r²SCAN predicts that LaCoNi2 (R-3m, rhombohedral) (remark: metallic, and in good metals electrons carry most of the heat) has a bulk over shear modulus of 3.69, a longitudinal sound speed of 4.23 km/s, a transverse sound speed of 1.89 km/s, a mean sound speed of 2.13 km/s, a Debye temperature of 244 K and a minimum lattice thermal conductivity of 0.66 W/(m K).
r2SCAN+rVV10 with HSE06 band edges gives S-site F (FS) in Ag2SnTe2S (Cmc2_1, orthorhombic) (in the growth that favours it most) a formation energy with Fermi level at valence band top (charge -1) of 1.07 eV.
r2SCAN+rVV10 with HSE06 band edges gives RbPrSe2(0001)/ZrMo2O8(20-1) (remark: 4f levels left out) a valence offset (film less substrate) of 3.91 eV and a conduction offset (film less substrate) of 2.09 eV.
r²SCAN predicts that Na4CuTeO6 (C2/c, monoclinic) has a nearest neighbours (Te–O) of 1.89 Å, a nearest neighbours (Cu–O) of 1.97 Å and a nearest neighbours (Na–O) of 2.22 Å.
r²SCAN predicts that a (001) slab of La3Cu2In3 (C2/m, monoclinic) has a surface energy of 0.9 J/m2.
HSE06+D3, of the electrons alone, at long wavelengths predicts that As2Te2Se (R-3m) has a birefringence of 2.562 and a refractive index of 5.204.
HSE06+SOC gives electrons in ScInS3 (Cmc21) a Seebeck coefficient at 300 K (doping 1e+18 per cm³) of -592 μV/K, a Seebeck coefficient at 300 K (doping 1e+19 per cm³) of -396 μV/K, a Seebeck coefficient at 300 K (doping 1e+20 per cm³) of -220 μV/K and a Seebeck coefficient at 300 K (doping 1e+21 per cm³) of -78 μV/K.
HSE06 predicts that a (110) slab of Gd2OS2 (P2_1/c, monoclinic) (10.6 Å film) has a calculated band gap of 2.9 eV.
r²SCAN predicts that SrIrZn2 (R3m) (-4.5% biaxial strain in the (0001) plane, other dimensions held) has a density of states within about 0.2 eV of the Fermi level of 0.382 states/eV per atom, a mean Fermi velocity of 4.351 10⁵ m/s, an energy relative to the unstrained cell of 69.63 meV/atom and a mean in-plane stress, positive in tension of -11.89 GPa.
r²SCAN predicts that NbIrIn (P-62m, hexagonal) has a field gradient Vzz (Nb) of 7.53 ×10²¹ V/m², a field gradient's asymmetry (Nb) of 0.84, a quadrupole coupling size (Nb) of 58.3 MHz, a highest NQR line (Nb) of 9.14 MHz, a field gradient Vzz (In) of 11.8 ×10²¹ V/m² and a field gradient's asymmetry (In) of 0.03.
r2SCAN with HSE06 band edges predicts that a TiRh3 contact on 6H-SiC(000-1) (remark: this method failed its lab check) has an electron barrier of 2.34 eV and a hole barrier of 0.57 eV.
r2SCAN+rVV10 predicts that Sr2AuSb (Fm-3m, cubic) has a shear modulus of 26 GPa and a Young's modulus of 64 GPa.
r2SCAN with HSE06 band edges predicts that Tl on Pb's site in Pb2(SO4)F2 (C2/c) has a zero phonon line (electron capture at charge 0) of 4.17 eV, a relaxation energy (electron capture at charge 0) of 1.45 eV, a mean phonon energy (electron capture at charge 0) of 50 meV, a lower bound on the Huang Rhys factor (electron capture at charge 0) of 29.1, a classical barrier to nonradiative capture (electron capture at charge 0) of 1.28 eV and an emission peak if radiative (electron capture at charge 0) of 2.72 eV.
r2SCAN with HSE06 band edges gives Cu-site Co (CoCu) in CaCuP (P6_3/mmc, hexagonal) (in the growth that favours it most) (remark: further charges may be stable) a formation energy with Fermi level in mid gap of 0.49 eV.
r²SCAN gives CaPtTeO6 (P-31c, trigonal) a hole mass (in the ab plane) of 4.4 m_e and a hole mass (along c) of 4.8 m_e.
r2SCAN+rVV10 predicts that Pd(111) on MoSi2(110) (molybdenum disilicide structure) has a spacing of 2.07 Å.
r²SCAN gives SrCuSn4 (P2_1/m, monoclinic) a mean Bader basin volume (Sr) of 20.3 Å³, a mean Bader basin volume (Cu) of 16.3 Å³ and a mean Bader basin volume (Sn) of 30.2 Å³.
HSE06+SOC predicts that negative charge carriers (e⁻) in Ba4AsPO (Cmcm, orthorhombic) has a Seebeck coefficient at 600 K (doping 1e+18 per cm³) of -443 μV/K, a Seebeck coefficient at 600 K (doping 1e+19 per cm³) of -250 μV/K and a Seebeck coefficient at 600 K (doping 1e+20 per cm³) of -94 μV/K.
r2SCAN+rVV10 gives Nb(110) on a C54-type TiSi2(111) substrate (remark: this method failed its lab check) a work of separation of 3.76 J/m², a work of adhesion (at most twice the metal's surface energy) of 3.76 J/m² and a contact angle of 59 degrees.
r2SCAN+SOC gives negative charge carriers (e⁻) in ordered CuGaSe0.5S1.5 (C2, monoclinic) a Seebeck coefficient at 600 K (doping 1e+18 per cm³) of -351 μV/K, a Seebeck coefficient at 600 K (doping 1e+19 per cm³) of -169 μV/K and a Seebeck coefficient at 600 K (doping 1e+20 per cm³) of -56 μV/K.
r2SCAN+rVV10 gives C13H10F2N2O3 (P-1, triclinic) a mean Bader basin volume (C) of 9.1 Å³, a mean Bader basin volume (H) of 5.0 Å³, a mean Bader basin volume (O) of 18.1 Å³, a mean Bader basin volume (N) of 15.2 Å³ and a mean Bader basin volume (F) of 16.2 Å³.
HSE06 gives Hg5Ga2S8 (I-4m2) a calculated band gap of 1.5 eV.
r²SCAN gives SrZn2GaAl (I4mm, tetragonal) a wavelength (dip in reflectance) of 660 nm and a reflectance (dip in reflectance) of 43 %.
HSE06+SOC gives the InP–In0.1875Ga0.8125As0.5Sb0.5 heterointerface, pseudomorphic on InP(001) an electron barrier from the first layer into the second of 0.087 eV, a hole barrier from the first layer into the second of -0.881 eV, a calculated first layer's gap of 1.384 eV and a calculated second layer's gap of 0.589 eV.